When PdCuZn₂ [P4/mmm, No. 123] is calculated with r2SCAN, the quadrupole coupling size (Cu) is 16.5 MHz, the highest NQR line (Cu) is 8.24 MHz, the field gradient Vzz (Zn) is 2.30 ×10²¹ V/m², the field gradient's asymmetry (Zn) is 0.40, the quadrupole coupling size (Zn) is 6.79 MHz and the highest NQR line (Zn) is 1.98 MHz. When CaHAsO₄·2H₂O [Cc, No. 9] is calculated with r2SCAN+rVV10, the quadrupole coupling size (As) is 75.5 MHz and the highest NQR line (As) is 39.7 MHz. When Pd₂Pt₅Ga [Pbam, No. 55] is calculated with r2SCAN, the quadrupole coupling size (Ga) is 11.0 MHz and the highest NQR line (Ga) is 5.83 MHz. We ran r2SCAN on Hf₂VFe₃ [R3̄m, No. 166] and found that its quadrupole coupling size (V) is 3.36 MHz, its highest NQR line (V) is 0.720 MHz, its field gradient Vzz (Fe) is -2.59 ×10²¹ V/m² and its field gradient's asymmetry (Fe) is 0.09. When RbK₂AgO₂ [Pnnm, No. 58] is calculated with r2SCAN, the quadrupole coupling size (K) is 6.90 MHz, the highest NQR line (K) is 3.46 MHz, the field gradient Vzz (Ag) is -26.0 ×10²¹ V/m², the field gradient's asymmetry (Ag) is 0.06, the field gradient Vzz (O) is 8.32 ×10²¹ V/m² and the field gradient's asymmetry (O) is 0.28. When Ti₂ZnIn [I4/mmm, No. 139] is calculated with r2SCAN, the quadrupole coupling size (Zn) is 17.4 MHz, the highest NQR line (Zn) is 5.22 MHz, the field gradient Vzz (In) is -14.3 ×10²¹ V/m², the field gradient's asymmetry (In) is 0.00, the quadrupole coupling size (In) is 268 MHz and the highest NQR line (In) is 44.6 MHz. We ran r2SCAN on LaPdZn₆ [P4/mmm, No. 123] and found that its quadrupole coupling size (Pd) is 18.2 MHz and its highest NQR line (Pd) is 5.45 MHz. When Na₄(AsO₄)(OH) [Pnma, No. 62] is calculated with r2SCAN, the quadrupole coupling size (As) is 18.4 MHz and the highest NQR line (As) is 9.34 MHz. We ran r2SCAN on RbScCr₂O₈ [P3̄m1, No. 164] and found that its quadrupole coupling size (Sc) is 5.81 MHz, its highest NQR line (Sc) is 1.25 MHz, its field gradient Vzz (Cr) is -0.27 ×10²¹ V/m², its field gradient's asymmetry (Cr) is 0.00, its quadrupole coupling size (Cr) is 0.996 MHz and its highest NQR line (Cr) is 0.498 MHz. When Na₂Co₂B₁₂O₂₁ [C2/c, No. 15] is calculated with r2SCAN+U, the quadrupole coupling size (Co) is 124 MHz and the highest NQR line (Co) is 26.5 MHz. When LaScSe2 [R-3m] is calculated with r2SCAN, the quadrupole coupling size (Sc) is 0.696 MHz, the highest NQR line (Sc) is 0.149 MHz, the field gradient Vzz (Se) is -0.19 ×10²¹ V/m² and the field gradient's asymmetry (Se) is 0.00. When C₈H₂₀N₂O₂S [C2/c, No. 15] is calculated with r2SCAN+rVV10, the quadrupole coupling size (N) is 4.87 MHz, the highest NQR line (N) is 4.09 MHz, the field gradient Vzz (S) is 3.23 ×10²¹ V/m², the field gradient's asymmetry (S) is 0.33, the quadrupole coupling size (S) is 5.42 MHz and the highest NQR line (S) is 2.76 MHz. We ran r2SCAN+rVV10 on Cs₂AuBr₄ [P4/mmm, No. 123] and found that its quadrupole coupling size (Br) is 275 MHz and its highest NQR line (Br) is 138 MHz. We ran r2SCAN on LaAu₃Al₄ [P4/mmm, No. 123] and found that its quadrupole coupling size (Al) is 2.68 MHz and its highest NQR line (Al) is 0.732 MHz. We ran r2SCAN on Ni₄In₂N [I4/mmm, No. 139] and found that its quadrupole coupling size (N) is 0.508 MHz and its highest NQR line (N) is 0.381 MHz. We ran r2SCAN on ZrTiSe₃ [C2/m, No. 12] and found that its quadrupole coupling size (Ti) is 12.5 MHz and its highest NQR line (Ti) is 2.54 MHz. When TaCo9Al2 [P4/mmm] is calculated with r2SCAN, the quadrupole coupling size (Al) is 0.875 MHz and the highest NQR line (Al) is 0.263 MHz. When Mg₂PdSn [Pmmn, No. 59] is calculated with r2SCAN, the quadrupole coupling size (Pd) is 5.91 MHz, the highest NQR line (Pd) is 1.77 MHz, the field gradient Vzz (Sn) is 5.29 ×10²¹ V/m² and the field gradient's asymmetry (Sn) is 0.32. When V8Cr2Mn [C2/m] is calculated with r2SCAN, the quadrupole coupling size (Mn) is 4.10 MHz and the highest NQR line (Mn) is 1.18 MHz. We ran r2SCAN+rVV10 on SrThS3 [Pnma] and found that its quadrupole coupling size (Th) is 805 MHz and its highest NQR line (Th) is 238 MHz. When V₂Mo₃Cr₂ [C2/m, No. 12] is calculated with r2SCAN, the quadrupole coupling size (Cr) is 5.27 MHz and the highest NQR line (Cr) is 2.79 MHz. When ScMg2Zr [P4/mmm] is calculated with r2SCAN, the quadrupole coupling size (Mg) is 0.292 MHz, the highest NQR line (Mg) is 0.088 MHz, the field gradient Vzz (Zr) is 1.73 ×10²¹ V/m², the field gradient's asymmetry (Zr) is 0.00, the quadrupole coupling size (Zr) is 7.37 MHz and the highest NQR line (Zr) is 2.21 MHz. We ran r2SCAN on Ca2PdGa3 [P63/mmc] and found that its quadrupole coupling size (Pd) is 20.6 MHz, its highest NQR line (Pd) is 6.19 MHz, its field gradient Vzz (Ga) is -5.54 ×10²¹ V/m², its field gradient's asymmetry (Ga) is 0.54, its quadrupole coupling size (Ga) is 22.9 MHz and its highest NQR line (Ga) is 12.0 MHz. When ScMgZr₆ [Amm2, No. 38] is calculated with r2SCAN, the quadrupole coupling size (Mg) is 4.18 MHz and the highest NQR line (Mg) is 1.24 MHz. We ran r2SCAN on Pd₂CuAg [P4/mmm, No. 123] and found that its quadrupole coupling size (Cu) is 5.50 MHz, its highest NQR line (Cu) is 2.75 MHz, its field gradient Vzz (Ag) is -1.30 ×10²¹ V/m² and its field gradient's asymmetry (Ag) is 0.00. We ran r2SCAN on CuZnRhF₆ [P4₂nm, No. 102] and found that its quadrupole coupling size (Zn) is 6.43 MHz, its highest NQR line (Zn) is 1.86 MHz, its field gradient Vzz (Rh) is 3.71 ×10²¹ V/m² and its field gradient's asymmetry (Rh) is 0.38. We ran r2SCAN+U on CrTiF₆ [C2/m, No. 12] and found that its quadrupole coupling size (Ti) is 52.2 MHz and its highest NQR line (Ti) is 11.2 MHz. When Nb5GaGe2 [I4/mcm] is calculated with r2SCAN, the quadrupole coupling size (Ge) is 37.5 MHz and the highest NQR line (Ge) is 6.14 MHz. We ran r2SCAN on Sr2PdAg3In4 [P-4m2] and found that its quadrupole coupling size (Pd) is 56.0 MHz and its highest NQR line (Pd) is 16.8 MHz. When CsIBr₄ [C2/c, No. 15] is calculated with r2SCAN+rVV10, the quadrupole coupling size (I) is 2586 MHz and the highest NQR line (I) is 776 MHz. When CaAu4Ga4 [P42/nmc] is calculated with r2SCAN, the quadrupole coupling size (Ga) is 10.3 MHz and the highest NQR line (Ga) is 5.58 MHz. We ran r2SCAN+rVV10 on SrHgAl₂Br₈ [R3̄, No. 148] and found that its quadrupole coupling size (Al) is 6.74 MHz and its highest NQR line (Al) is 2.02 MHz.